We ran DFT (r2SCAN) on Ti7O10 (C2/m) and found that its total moment μ_tot is 0.00 μB per formula unit.

When Ti12NiAl6Si17 (Amm2) is calculated with DFT (PBEsol), the net moment is 0.00 μB/formula unit.

We ran r²SCAN+U on KBaPuBr₆ (#102) and found that its total spin moment is 5.00 μB/formula unit.

We ran r²SCAN+rVV10 on LaBiOSe₂ (#129) and found that its magnetic moment is 0.00 μB per formula unit.

We ran DFT (r2SCAN) on sodium triniobate (NaNb₃O₈) (#221) and found that its total magnetic moment per formula unit is 0.00 μB.

We ran DFT (r2SCAN) on Mn₄Sb₂AsP (#164) (remark: another spin order may be lower) and found that its total magnetization per formula unit is 12.66 μ_B.

We ran DFT (PBEsol) on Ba₈Pt₃As (#164) and found that its net moment per formula unit is 0.00 μB.

When Na₂LiBe₃As₃ (#187) is calculated with r²SCAN+rVV10, the magnetic moment is 0.00 μB per formula unit.

We ran DFT (r2SCAN) on Ti₆CoZn₅ (#71) and found that its total magnetic moment is 0.00 μB/formula unit.

When KMn₂Cl₆ (#12) is calculated with r²SCAN+U+rVV10, the total magnetic moment per formula unit is 9.0 μB.

We ran DFT (r2SCAN) on Sc₅SiS₄ (#87) and found that its magnetic moment is 0.00 μB per formula unit.

We ran r²SCAN+rVV10 on NaTcAs (#129) (remark: the magnetic order is undecided) and found that its net moment is 0.00 μB/formula unit.

When KCrSnSe₄ (#6) is calculated with r²SCAN+rVV10, the total magnetic moment per formula unit is 0.00 μB.

When Zr₂FeZn₃ (#194) is calculated with LDA+SOC (remark: another spin order may be lower), the total magnetic moment per formula unit is 0.83 μB.

We ran r²SCAN+rVV10 on MnRhAl₂ (#139) and found that its net moment per formula unit is 0.00 μB.

We ran r²SCAN+U+rVV10 on KMnNpCl₆ (#163) and found that its total spin moment per formula unit is 0.00 μB.